With PBEsol, we obtain for NaLi3Sn2O6 (space group P1) a unit-cell volume of 150.8 Å³ and a number of formula units Z of 1.
With LDA, we obtain for CsInBiH (space group P3m1) a unit-cell volume of 122.4 Å³, a number of formula units Z of 1 and a volume per atom of 30.61 Å³.
Calculations on TmCr6Sb6 (space group Cmcm) with PBE yield a unit-cell volume (Z = 4) of 963.0 Å³.
Calculations on WZrSe4 (space group P-6m2) with PBE+D3(BJ) yield a unit-cell volume of 131.9 Å³, a number of formula units Z of 1 and a volume per atom of 21.98 Å³.